wurtzite InSb (P63mc), holes
functional: r²SCAN with spin–orbit coupling
remark: The undoped crystal's own electrons and holes change the coefficient by 10 μV/K or more up to 10¹⁹ per cm³ at 300 K, up to 10¹⁹ at 600 K and up to 10¹⁹ at 900 K, and the second set's often at heavier doping and lower temperature too. Those values, of which some even have their sign reversed, hang on the gap, and on giving electrons and holes the same relaxation time. r2SCAN can close a real gap. HSE06 gives these bands a gap of 0.12 eV
Seebeck coefficient at 600 K (doping 1e+18 per cm³): -58 μV/K
Seebeck coefficient at 600 K (doping 1e+19 per cm³): 150 μV/K
Seebeck coefficient at 600 K (doping 1e+20 per cm³): 132 μV/K

NaAuF4 (I4/mcm, tetragonal), mobile electrons
functional: r²SCAN with spin–orbit coupling
Seebeck coefficient at 600 K (doping 1e+18 per cm³): -814 μV/K
Seebeck coefficient at 600 K (doping 1e+19 per cm³): -615 μV/K
Seebeck coefficient at 600 K (doping 1e+20 per cm³): -417 μV/K
Seebeck coefficient at 600 K (doping 1e+21 per cm³): -219 μV/K

ZnHfN2 (P3m1), electrons
functional: r²SCAN with spin–orbit coupling
Seebeck coefficient at 600 K (doping 1e+18 per cm³): -797 μV/K
Seebeck coefficient at 600 K (doping 1e+19 per cm³): -599 μV/K
Seebeck coefficient at 600 K (doping 1e+20 per cm³): -401 μV/K
Seebeck coefficient at 600 K (doping 1e+21 per cm³): -203 μV/K

SiO2 (P6222), holes
functional: HSE06 with spin–orbit coupling
Seebeck coefficient at 600 K (doping 1e+18 per cm³): 848 μV/K
Seebeck coefficient at 600 K (doping 1e+19 per cm³): 650 μV/K
Seebeck coefficient at 600 K (doping 1e+20 per cm³): 452 μV/K
Seebeck coefficient at 600 K (doping 1e+21 per cm³): 254 μV/K